Computed values

HSE06 gives Ag2CdGeS4 [Pmn21] a magnetic moment of 0.00 μB per formula unit.
r²SCAN+U gives Zr2WO6 [P42/nmc] (remark: the magnetic order is undecided) a magnetic moment of 2.00 μB per formula unit.
r²SCANh gives Mg40CdZn7N32 [Imm2] a magnetic moment of 0.00 μB per formula unit.
PBE predicts that Y5C8Cl2 [C2/m] has a magnetic moment of 0.00 μB per formula unit.
r²SCAN gives beta-Mn-type Mo3Re2C a magnetic moment of 0.00 μB per formula unit.
HSE06 gives double perovskite Ca2CrWO6 (remark: the magnetic order is undecided) a magnetic moment of 2.0 μB per formula unit.
r²SCAN+rVV10 predicts that HfS2I2 [C2/m] has a magnetic moment of 0.00 μB per formula unit.
HISS predicts that vanadium ditelluride (VTe2) [P-3m1] (remark: other calculations of this phase find no net moment) has a magnetic moment of 1.60 μB per formula unit.